Computed values

## bismuth triselenide (Bi₂Se₃) (space group R-3m)
HSE06+D3 results
unit cell volume (hexagonal axes, Z = 3): 408.9 Å³
volume per atom: 27.26 Å³

## Cu₂Pd₉Mo (space group P4/mmm)
r2SCAN meta-GGA results
volume of the unit cell (Z = 1): 172.9 Å³
volume per atom: 14.41 Å³

## Al2SnSi2 (space group P-3m1)
r2SCAN meta-GGA results
unit-cell volume: 102.0 Å³
number of atoms in the cell: 5
volume per atom: 20.39 Å³

## Cr₂Na₃SbTe₆ (space group C2/m)
r2SCAN+rVV10 results
unit cell volume (Z = 2): 662.6 Å³

## Hg₂OS (space group P-1)
r2SCAN+rVV10 results
unit cell volume (32 atoms): 717.8 Å³

## Al₄InPSb₄ (space group R3m)
MS-PBEl results
unit cell volume (hexagonal axes): 871.6 Å³
number of formula units Z: 3
volume per atom: 29.05 Å³

## TiHf₂Si₂ (space group C2/m)
MACE-MPA-0 (machine-learned potential) results
volume of the conventional unit cell: 347.3 Å³
number of atoms in the cell: 20
volume per atom: 17.36 Å³

## Ga₂Hg₅S₈ (space group I-4m2)
r2SCAN+rVV10 results
unit-cell volume: 715.2 Å³
number of formula units Z: 2

## Zn₈S₇Te (space group P3m1)
DFT (PBEsol) results
cell volume: 323.8 Å³
number of formula units Z: 1
volume per atom: 20.24 Å³

## GeSe2 (space group I-42d)
PET-MAD-S 1.6 (machine-learned potential) results
unit cell volume: 336.7 Å³
number of atoms in the cell: 12
volume per atom: 28.06 Å³

## AuNb₂ (space group I4/mcm)
DFT (PBEsol) results
conventional cell volume: 215.2 Å³
number of atoms in the cell: 12

## Hf2ZrPd4Ge2Si2 (space group Immm)
HSE06 hybrid DFT results
volume of the unit cell (22 atoms): 358.3 Å³

## CsSnFBr2 (space group P21/m)
DFT (PBEsol) results
conventional cell volume: 303.4 Å³
number of formula units Z: 2

## Au₃BO₄ (space group C2)
r2SCAN meta-GGA results
cell volume (16 atoms): 225.1 Å³

## AlMgRbF₆ (space group Imma)
r2SCAN+rVV10 results
volume of the conventional unit cell (Z = 4): 487.8 Å³

## Mo₆Mg₃PbO₁₆ (space group R-3m)
r2SCAN meta-GGA results
volume of the unit cell (hexagonal axes, 78 atoms): 978.1 Å³